Calculated properties

Boltzmann equation in r2SCAN predicts that Ba3WN4 (Pbca) has a relative coherence contribution to the lattice thermal conductivity at 300 K (BTE, r2SCAN) of 24.35 % and a mean relative phonon linewidth at 300 K (BTE, r2SCAN) of 2.92 %.